First-principles data

Cd1 Ga1 N1 O1 in Pca2$_1$, No. 29; DFT-r2SCAN; static k value 11
C$_{20}$H$_{10}$O$_2$ in C2/c, No. 15; r2SCAN+rVV10; calculated min. direct gap 1.98 eV
Ho4 In1 Rh1 in F$\bar{4}$3m, No. 216; DFT-r2SCAN; interband contribution to ε$_2$ at 0.5 eV 84; interband contribution to ε$_2$ at 0.75 eV 47; interband contribution to ε$_2$ at 1 eV 39; interband contribution to ε$_2$ at 1.25 eV 33; interband contribution to ε$_2$ at 1.5 eV 24; interband contribution to ε$_2$ at 2 eV 14
Ir1 Ni1 Rh2 in I4/mmm, No. 139; DFT-r2SCAN; distance between the nearest nickel and iridium atoms 2.64 Å; shortest Rh–Rh distance 2.64 Å
HgBeTe2 in I-42d, interstitial Be; DFT-HSE06 (remark: further charges may be stable); E(+2/0) - E$_{VBM}$ 0.86 eV; E$_{CBM}$ - E(+2/0) 1.05 eV
Ag1 Pd2 Sc3 in P4/mmm, No. 123; DFT-r2SCAN; Drude plasma frequency 5.76 eV; Fermi velocity v$_F$ (rms) 6.01 ×10⁵ m/s; resistivity–mean free path product (ρλ) 9.18 ×10⁻¹⁶ Ω m²; lowest free-carrier plasma energy 4.90 eV; largest intraband plasma frequency 6.14 eV; figure of merit ρλ along the optimal transport axis 8.29 ×10⁻¹⁶ Ω m²
V6GaAl in Amm2; DFT-r2SCAN; magnitude of the Al quadrupole coupling constant 1.32 MHz; highest zero-field quadrupole resonance frequency of the Al nuclei 0.378 MHz
MgHgZn2Se4 in I-42m; r2SCAN+rVV10; mean linear CTE at 300 K 5.7 ppm/°C; mean CLTE, 300 K to 1000 K 6.2 ppm/°C; fully quasi-harmonic thermal expansion coefficient at 300 K 5.9 ppm/°C; Grüneisen parameter γ at 300 K 0.63; thermal pressure coefficient at 300 K 0.99 MPa/K; ΔV$_{ZP}$/V$_{static}$ 0.39 % of volume
Ba1 F4 O1 Ru1 in Pbcm, No. 57; DFT-r2SCAN; phonon cutoff frequency 784 cm^-1; ω$_{LO}$,max at Γ 784 cm^-1; phonon band center 278 cm^-1; T$_D$ derived from the average phonon frequency 532 K; widest gap in the phonon density of states 41 cm^-1; zero-point energy (ZPE) 51.6 meV atom⁻¹
Cu4 Ru1 in I4/mmm, No. 139; PET-MAD-S 1.6 (machine-learned potential); Voigt–Reuss–Hill shear modulus 59.11 GPa; Hill Young's modulus E$_H$ 158.1 GPa; elastic stiffness constant C$_{11}$ 226.1 GPa; elastic stiffness constant C$_{12}$ 151.7 GPa; elastic stiffness constant C$_{13}$ 129.2 GPa; elastic stiffness constant C$_{33}$ 193.6 GPa
CoCr(BO3)2 in R-3; r2SCAN+U shifted to the HSE06 gap; index of refraction at 589 nm for light polarized perpendicular to the c-axis 2.20; c-axis refractive index at 589 nm 2.10
Eu1 Na1 O7 P2 in P2$_1$/c, No. 14; DFT-r2SCAN; elastic constant C$_{44}$ 34.7 GPa; elastic constant C$_{55}$ 40.3 GPa; elastic constant C$_{66}$ 34.0 GPa; elastic constant C$_{15}$ -9.8 GPa; elastic constant C$_{25}$ 3.7 GPa; elastic constant C$_{35}$ 1.3 GPa